Simulation summary

When In2GaAl2As5 (I-4m2) is calculated with GGA-PBEsol, the volume of the conventional unit cell is 497.7 Å³ and the number of formula units Z is 2.

We ran MACE-MPA-0 (machine-learned potential) on MnIr3Pd (Imm2) (remark: not the ground state) and found that its cell volume (10 atoms) is 142.4 Å³.

When Cu5Ga2Pd (Pbam, #55) is calculated with r²SCAN, the conventional cell volume (Z = 2) is 201.6 Å³.

When Er2Li3ScSe6 (C2/m, #12) is calculated with r²SCAN, the unit cell volume (24 atoms) is 527.5 Å³.

When Ba2MnScTe5 (Cmc2_1, #36) is calculated with r2SCAN+rVV10, the cell volume (36 atoms) is 1220 Å³.

We ran r²SCAN on CuHgInTe3 (C222_1, #20) and found that its unit cell volume is 766.6 Å³, its number of formula units Z is 4 and its volume per atom is 31.94 Å³.

When SSe3Zr5 (Cm, #8) is calculated with r²SCAN, the volume of the conventional unit cell (Z = 2) is 392.2 Å³.

We ran SCAN on α-anhydrous borax (P-1, #2) and found that its volume of the conventional unit cell (52 atoms) is 575.6 Å³.

When CoGaNiZn (I-4m2, #119) is calculated with HSE, the unit cell volume (8 atoms) is 93.06 Å³ and the volume per atom is 11.63 Å³.

When Al2MgS2Se2 (C2, #5) is calculated with AM05, the conventional cell volume (14 atoms) is 332.7 Å³.

When CsCu2Cl3 (Cmcm) is calculated with GGA-PBE, the volume of the unit cell (Z = 4) is 686.5 Å³.

When Li2NaPdPt2 (P4/mmm, #123) is calculated with r²SCAN, the conventional cell volume is 88.44 Å³ and the number of atoms in the cell is 6.

When Al2CoCu (P4/mmm, #123) is calculated with GGA-PBE, the unit cell volume is 50.00 Å³, the number of formula units Z is 1 and the volume per atom is 12.50 Å³.

When BrF2Rb (R-3m, #166) is calculated with r2SCAN+rVV10, the conventional cell volume (hexagonal axes, 12 atoms) is 240.4 Å³.

When Br4CaCd (C2/m, #12) is calculated with PBE+D3(BJ), the unit-cell volume is 365.6 Å³ and the number of formula units Z is 2.

When AlCuPt2 (I4/mmm, #139) is calculated with HSE, the unit cell volume is 110.2 Å³ and the number of atoms in the cell is 8.

We ran r2SCAN+rVV10 on PbTe4Y2 (P2/m, #10) and found that its unit-cell volume (7 atoms) is 248.2 Å³.

When FeNiPdPt (I-4m2, #119) is calculated with SevenNet-l3i5 (machine-learned potential), the unit cell volume is 107.4 Å³ and the number of atoms in the cell is 8.

We ran SG4 on N4UW (P4/mmm, #123) and found that its unit cell volume is 64.11 Å³ and its number of formula units Z is 1.

We ran GGA-PBE on B2LuO6Sc (R-3c, #167) and found that its cell volume (hexagonal axes, Z = 6) is 657.0 Å³ and its volume per atom is 10.95 Å³.

We ran r2SCAN+D4 on As2SSe2 (C2/m) and found that its unit cell volume (Z = 2) is 222.1 Å³.

We ran r²SCAN on Y2ZrIr3 (P63/mmc) and found that its volume of the conventional unit cell is 233.0 Å³ and its number of atoms in the cell is 12.

When BeSe2Zn (R3m, #160) is calculated with r2SCAN+D3(BJ)-ATM+SOC, the unit-cell volume (hexagonal axes) is 236.5 Å³, the number of formula units Z is 3 and the volume per atom is 19.71 Å³.

We ran PET-OMat-S (machine-learned potential) on RuCo4Al2Si3 (Amm2) and found that its cell volume V (20 atoms) is 229.3 Å³.

We ran GGA-PBE on RuNbO4 (P21/c) and found that its unit-cell volume is 266.3 Å³ and its number of formula units Z is 4.

We ran r²SCAN on cubic TiS2 (Fd-3m) and found that its unit cell volume is 945.0 Å³ and its number of formula units Z is 16.

We ran r²SCAN on CdKP (P-6m2, #187) and found that its cell volume is 84.63 Å³, its number of formula units Z is 1 and its volume per atom is 28.21 Å³.

We ran optB88-vdW on 1T-silicon ditelluride and found that its unit cell volume (3 atoms) is 88.08 Å³ and its volume per atom is 29.36 Å³.

We ran LDA on CdSn2O2Cl2 (C2/m) and found that its cell volume V (Z = 2) is 271.3 Å³.

We ran HSE on dicalcium plumbide (Fm-3m, #225) and found that its unit cell volume is 441.4 Å³ and its number of formula units Z is 4.

We ran GGA-PBEsol on Sc3InGaN5 (Cm) and found that its volume of the unit cell is 223.1 Å³ and its number of atoms in the cell is 20.

We ran r2SCAN+rVV10 on Mo3N5SiSn (P-3, #147) and found that its unit-cell volume is 781.2 Å³ and its number of formula units Z is 6.